r²SCAN+rVV10 gives SiGe(110) grown on MgGeP2(110) a work of separation (WoS) of 2.36 J/m2 and a minimum film–substrate interatomic distance of 2.24 angstrom.
r²SCAN+rVV10 gives a La(111)/Zr-terminated ZrB2(0001) stack a work of separation (WoS) of 2.69 J/m2, a work of adhesion (capped at twice the metal surface energy) of 1.70 J/m2 and a contact angle θ of 0 deg.
r²SCAN+rVV10 predicts that RbYS2(11-20) grown on SrTiO3(100) has a work of interfacial separation of 0.953 J/m2, a shortest distance across the interface of 2.25 angstrom and an interface dipole of -0.403 eV.
r²SCAN+rVV10 gives Si3Ge(112) [diamond structure (110)] grown on La4O4Se3(110) a work of interfacial separation of 1.75 J/m2, a shortest distance across the interface of 1.62 angstrom and an interface dipole of 0.97 eV.
r²SCAN+rVV10 predicts that a Re(0001)/Ta-terminated Ta2N(0001) stack has a work of separation (WoS) of 6.04 J/m2, a work of adhesion (capped at twice the metal surface energy) of 6.04 J/m2, a contact angle θ of 28.0 deg and an interface spacing of 2.19 angstrom.
r²SCAN+rVV10 predicts that hexagonal CdS(10-10) grown on SrH2(100) has a work of interfacial separation of 1.00 J/m2, a shortest distance across the interface of 1.85 angstrom and an interface dipole of 0.85 eV.
r²SCAN+rVV10 gives Nb4AlC3(0001) grown on Bi2Se3O10(110) (remark: this method failed a lab check: work of separation) a work of interfacial separation of 2.63 J/m2.
r²SCAN+rVV10 predicts that Cs2Se3(010) grown on InP(100) has a work of interfacial separation of 0.520 J/m2, a shortest distance across the interface of 2.74 angstrom and an interface dipole of -2.60 eV.
r²SCAN+rVV10 gives NiSb2(110) grown on CaZrO3(010), lattice match 2 (remark: this method failed a lab check: work of separation) a work of interfacial separation of 1.02 J/m2.
r²SCAN+rVV10 gives Pm-3m YPd3(110) on Pnma MoO3(100) (remark: this method failed a lab check: work of separation) a work of interfacial separation of 2.35 J/m2.
r²SCAN+rVV10 gives Ti3AlC(100) grown on BaCu2Se2(100) (remark: this method failed a lab check: work of separation) a work of interfacial separation of 2.51 J/m2.
r²SCAN+rVV10 gives Si3Ge(112) [diamond structure (110)] grown on SiGe(110) a work of separation (WoS) of 3.28 J/m2, a minimum film–substrate interatomic distance of 2.35 angstrom and an interface dipole of -0.09 eV.
r²SCAN+rVV10 predicts that TiAl3(001) grown on Ba2ZnO3(001) (remark: this method failed a lab check: work of separation) has a work of interfacial separation of 1.37 J/m2.
r²SCAN+rVV10 gives Sb2Te3(0001) grown on Tm2O2S(0001) a work of interfacial separation of 0.322 J/m2, a shortest distance across the interface of 3.29 angstrom and an interface dipole of -0.0166 eV.
r²SCAN+rVV10 gives Fm-3m Au(111) on F-43m InAs(111)A (remark: this method failed a lab check: work of separation) a work of interfacial separation of 1.37 J/m2.
r²SCAN+rVV10 predicts that Pt3Sn(111) on B-ended MoB2(0001) (rhombohedral MoB2 structure) has a work of separation (WoS) of 2.58 J/m2, a work of adhesion (capped at twice the metal surface energy) of 2.58 J/m2 and an interface spacing of 2.16 angstrom.
r²SCAN+rVV10 predicts that Pnma SrV2O6(100) on P-3m1 MgI2(0001) has a work of interfacial separation of 0.102 J/m2, a shortest distance across the interface of 3.14 angstrom and an interface dipole of 0.0552 eV.
r²SCAN+rVV10 predicts that CaF2(111) grown on AgCl(100), lattice match 2 has a work of interfacial separation of 0.369 J/m2, a shortest distance across the interface of 2.68 angstrom and an interface dipole of -0.370 eV.
r²SCAN+rVV10 predicts that F-43m ZnTe(110) on F-43m NbRuSb(110) has a work of interfacial separation of 1.85 J/m2, a shortest distance across the interface of 2.64 angstrom and an interface dipole of -0.114 eV.
r²SCAN+rVV10 gives RuAl(111) grown on Bi2Se3(0001) (remark: this method failed a lab check: work of separation) a work of interfacial separation of 2.18 J/m2.
r²SCAN+rVV10 gives Rb2P3(011) grown on Bi2OS2(001) a work of interfacial separation of 0.35 J/m2 and a shortest distance across the interface of 3.14 angstrom.
r²SCAN+rVV10 predicts that InGaO3(10-12) grown on SnO2(110) has a work of interfacial separation of 2.33 J/m2, a shortest distance across the interface of 2.00 angstrom and an interface dipole of 0.639 eV.
r²SCAN+rVV10 gives LaRh(010) grown on Ti(10-11) a work of interfacial separation of 2.75 J/m2, a shortest distance across the interface of 2.45 angstrom and a ΔΦ (LaRh relative to Ti) of -1.32 eV.
r²SCAN+rVV10 gives Li3As(0001) grown on cubic GeTe(111) a work of interfacial separation of 0.713 J/m2, a shortest distance across the interface of 2.51 angstrom and an interface dipole of -1.70 eV.
r²SCAN+rVV10 gives NaYS2(10-14) grown on WSe2(0001) a work of interfacial separation of 0.321 J/m2, a shortest distance across the interface of 3.54 angstrom and an interface dipole of 0.00959 eV.
r²SCAN+rVV10 gives CdZnTe2(100) [zincblende (110)] grown on TaON(11-1) a work of interfacial separation of 0.43 J/m2, a shortest distance across the interface of 2.38 angstrom and an interface dipole of -0.01 eV.
r²SCAN+rVV10 gives Ti2Se(010) grown on Pd4S(100) a work of interfacial separation of 3.47 J/m2, a shortest distance across the interface of 2.33 angstrom and a ΔΦ (Ti2Se relative to Pd4S) of -1.17 eV.
r²SCAN+rVV10 predicts that ThTe(110) grown on Zr3O(10-11) has a work of interfacial separation of 2.06 J/m2, a shortest distance across the interface of 2.40 angstrom and a ΔΦ (ThTe relative to Zr3O) of -0.58 eV.
r²SCAN+rVV10 predicts that LaGa2(0001) grown on GaSe(0001) (P63/mmc), lattice match 2 (remark: this method failed a lab check: work of separation) has a work of interfacial separation of 1.54 J/m2.
r²SCAN+rVV10 predicts that WSe2(0001) grown on CaF2(111) has a work of interfacial separation of 0.251 J/m2, a shortest distance across the interface of 3.18 angstrom and an interface dipole of -0.00441 eV.
r²SCAN+rVV10 gives Pmc21 ScAlN2(110) [wurtzite (10-10)] on F-43m ZnTe(110) a work of interfacial separation of 0.94 J/m2, a shortest distance across the interface of 1.95 angstrom and an interface dipole of -1.83 eV.
r²SCAN+rVV10 gives Sb2Te3(0001) grown on SrNb2O6(011) a work of interfacial separation of 0.33 J/m2, a shortest distance across the interface of 2.77 angstrom and an interface dipole of 0.51 eV.